melt-quenched amorphous SiO₂–HfO₂–Al₂O₃ (46 mol% SiO₂, 39.1 mol% HfO₂, 14.9 mol% Al₂O₃) by r²SCAN (remark: a learned potential made the glass) → static dielectric constant 8.251
melt-quenched amorphous B₄₅C₄₀N₁₅ (at.%, ρ = 2.790 g/cm³) by r²SCAN (remark: a learned potential made the glass) → static dielectric constant 11.567
melt-quenched amorphous Al₂O₃–SiO₂–CaO (62.6 mol% Al₂O₃, 27.6 mol% SiO₂, 9.8 mol% CaO) by r²SCAN (remark: a learned potential made the glass) → static dielectric constant 7.704